formula	method	remark	total thermal conductivity at 300 K [W/(m K)]	electronic thermal conductivity at 300 K [W/(m K)]	vibrational thermal conductivity at 300 K [W/(m K)]
Ni₀.₆₆Hf₀.₂₈Si₀.₀₆ amorphous alloy	r²SCAN	a learned potential made the glass; this method failed its lab check	5.03	4.50	0.53
Zr₀.₅₄Nb₀.₄₆ amorphous alloy	r²SCAN	a learned potential made the glass; some cells are partly ordered; this method failed its lab check	6.50	5.81	0.69
hafnium-copper amorphous alloy (70 at.% Hf and 30 at.% Cu)	r²SCAN	a learned potential made the glass; this method failed its lab check	4.47	4.03	0.45
amorphous Mo72Al28	r²SCAN	a learned potential made the glass; some cells are partly ordered; this method failed its lab check	5.68	5.01	0.67